Simulation summary

r²SCAN+SOC predicts that hole transport in BaIn2O14P4 (space group C2/c, #15) (remark: The holes are so heavy that they may hop rather than move in bands, which the calculation assumes) has a thermopower at 300 K for a doping level of 1e+18 cm⁻³ of 709 μV K⁻¹, a thermopower at 300 K for a doping level of 1e+19 cm⁻³ of 511 μV K⁻¹, a thermopower at 300 K for a doping level of 1e+20 cm⁻³ of 314 μV K⁻¹ and a thermopower at 300 K for a doping level of 1e+21 cm⁻³ of 125 μV K⁻¹.
HSE06+SOC predicts that holes in BS2F3 (space group C2/c) has a thermopower at 300 K for a doping level of 1e+18 cm⁻³ of 678 μV K⁻¹, a thermopower at 300 K for a doping level of 1e+19 cm⁻³ of 480 μV K⁻¹, a thermopower at 300 K for a doping level of 1e+20 cm⁻³ of 285 μV K⁻¹ and a thermopower at 300 K for a doping level of 1e+21 cm⁻³ of 103 μV K⁻¹.
r²SCAN+SOC gives holes in LaBO3 (space group Pnma) a thermopower at 300 K for a doping level of 1e+18 cm⁻³ of 718 μV K⁻¹, a thermopower at 300 K for a doping level of 1e+19 cm⁻³ of 519 μV K⁻¹, a thermopower at 300 K for a doping level of 1e+20 cm⁻³ of 322 μV K⁻¹ and a thermopower at 300 K for a doping level of 1e+21 cm⁻³ of 128 μV K⁻¹.
hybrid DFT (HSE06) gives hole transport in beta-germanium disulphide (space group P21/c, #14) a thermopower at 300 K for a doping level of 1e+18 cm⁻³ of 620 μV K⁻¹, a thermopower at 300 K for a doping level of 1e+19 cm⁻³ of 422 μV K⁻¹ and a thermopower at 300 K for a doping level of 1e+20 cm⁻³ of 228 μV K⁻¹.
HSE06+SOC predicts that n-type carriers in Al2GeO7Sr2 (space group P21, #4) has a thermopower at 300 K for a doping level of 1e+18 cm⁻³ of -386 μV K⁻¹, a thermopower at 300 K for a doping level of 1e+19 cm⁻³ of -197 μV K⁻¹ and a thermopower at 300 K for a doping level of 1e+20 cm⁻³ of -61 μV K⁻¹.
r²SCAN+SOC gives n-type carriers in koechlinite (Bi2MoO6) a thermopower at 300 K for a doping level of 1e+18 cm⁻³ of -592 μV K⁻¹, a thermopower at 300 K for a doping level of 1e+19 cm⁻³ of -396 μV K⁻¹, a thermopower at 300 K for a doping level of 1e+20 cm⁻³ of -213 μV K⁻¹ and a thermopower at 300 K for a doping level of 1e+21 cm⁻³ of -72 μV K⁻¹.
HSE06+SOC gives hole transport in As4BeCdSn2 (space group I-42m, #121) a thermopower at 300 K for a doping level of 1e+18 cm⁻³ of 399 μV K⁻¹, a thermopower at 300 K for a doping level of 1e+19 cm⁻³ of 230 μV K⁻¹, a thermopower at 300 K for a doping level of 1e+20 cm⁻³ of 106 μV K⁻¹ and a thermopower at 300 K for a doping level of 1e+21 cm⁻³ of 39 μV K⁻¹.
r²SCAN+SOC gives hole transport in F4LaRb (space group Pnma, #62) (remark: The holes are so heavy that they may hop rather than move in bands, which the calculation assumes) a thermopower at 300 K for a doping level of 1e+18 cm⁻³ of 828 μV K⁻¹, a thermopower at 300 K for a doping level of 1e+19 cm⁻³ of 629 μV K⁻¹, a thermopower at 300 K for a doping level of 1e+20 cm⁻³ of 431 μV K⁻¹ and a thermopower at 300 K for a doping level of 1e+21 cm⁻³ of 231 μV K⁻¹.
r²SCAN+SOC predicts that holes in C10H26O6P2Sn (space group P-1) has a thermopower at 300 K for a doping level of 1e+18 cm⁻³ of 655 μV K⁻¹, a thermopower at 300 K for a doping level of 1e+19 cm⁻³ of 456 μV K⁻¹, a thermopower at 300 K for a doping level of 1e+20 cm⁻³ of 259 μV K⁻¹ and a thermopower at 300 K for a doping level of 1e+21 cm⁻³ of 77 μV K⁻¹.
r²SCAN+SOC gives hole transport in O5SiSrZr (space group C2/c, #15) a thermopower at 300 K for a doping level of 1e+18 cm⁻³ of 722 μV K⁻¹, a thermopower at 300 K for a doping level of 1e+19 cm⁻³ of 524 μV K⁻¹, a thermopower at 300 K for a doping level of 1e+20 cm⁻³ of 324 μV K⁻¹ and a thermopower at 300 K for a doping level of 1e+21 cm⁻³ of 121 μV K⁻¹.
r²SCAN+SOC gives n-type carriers in KO3Pd2 (space group R-3m, #166) (remark: The undoped crystal's own electrons and holes change the coefficient by 10 μV/K or more up to 10¹⁹ per cm³ at 600 K and up to 10²⁰ at 900 K, and the second set's often at heavier doping and lower temperature too. Those values, of which some even have their sign reversed, hang on the gap, and on giving electrons and holes the same relaxation time. r2SCAN usually makes a gap too narrow. HSE06 gives these bands a gap of 1.71 eV) a thermopower at 300 K for a doping level of 1e+18 cm⁻³ of -768 μV K⁻¹, a thermopower at 300 K for a doping level of 1e+19 cm⁻³ of -570 μV K⁻¹, a thermopower at 300 K for a doping level of 1e+20 cm⁻³ of -372 μV K⁻¹ and a thermopower at 300 K for a doping level of 1e+21 cm⁻³ of -174 μV K⁻¹.
HSE06+SOC predicts that holes in Sr2AgO2F (space group R-3m) has a thermopower at 300 K for a doping level of 1e+18 cm⁻³ of 768 μV K⁻¹, a thermopower at 300 K for a doping level of 1e+19 cm⁻³ of 570 μV K⁻¹, a thermopower at 300 K for a doping level of 1e+20 cm⁻³ of 372 μV K⁻¹ and a thermopower at 300 K for a doping level of 1e+21 cm⁻³ of 173 μV K⁻¹.
r²SCAN+SOC predicts that n-type carriers in N7P3Sc2 (space group P-421m, #113) has a thermopower at 300 K for a doping level of 1e+18 cm⁻³ of -522 μV K⁻¹, a thermopower at 300 K for a doping level of 1e+19 cm⁻³ of -325 μV K⁻¹, a thermopower at 300 K for a doping level of 1e+20 cm⁻³ of -146 μV K⁻¹ and a thermopower at 300 K for a doping level of 1e+21 cm⁻³ of -36 μV K⁻¹.
HSE06+SOC gives n-type carriers in Ba3Cu2Mg2Sb4 (space group P-3m1, #164) a thermopower at 300 K for a doping level of 1e+18 cm⁻³ of -584 μV K⁻¹, a thermopower at 300 K for a doping level of 1e+19 cm⁻³ of -387 μV K⁻¹, a thermopower at 300 K for a doping level of 1e+20 cm⁻³ of -199 μV K⁻¹ and a thermopower at 300 K for a doping level of 1e+21 cm⁻³ of -61 μV K⁻¹.
r²SCAN+SOC gives electrons in SnGe2Si (space group I-42d) (remark: The undoped crystal's own electrons and holes change the coefficient by 10 μV/K or more up to 10¹⁸ per cm³ at 600 K and up to 10¹⁹ at 900 K, and the second set's often at heavier doping and lower temperature too. Those values hang on the gap, and on giving electrons and holes the same relaxation time. r2SCAN usually makes a gap too narrow. HSE06 gives these bands a gap of 0.92 eV) a thermopower at 300 K for a doping level of 1e+18 cm⁻³ of -467 μV K⁻¹, a thermopower at 300 K for a doping level of 1e+19 cm⁻³ of -275 μV K⁻¹, a thermopower at 300 K for a doping level of 1e+20 cm⁻³ of -115 μV K⁻¹ and a thermopower at 300 K for a doping level of 1e+21 cm⁻³ of -39 μV K⁻¹.
HSE06+SOC gives holes in Sr(OH)2 (space group Pnma) a thermopower at 300 K for a doping level of 1e+18 cm⁻³ of 716 μV K⁻¹, a thermopower at 300 K for a doping level of 1e+19 cm⁻³ of 518 μV K⁻¹, a thermopower at 300 K for a doping level of 1e+20 cm⁻³ of 320 μV K⁻¹ and a thermopower at 300 K for a doping level of 1e+21 cm⁻³ of 129 μV K⁻¹.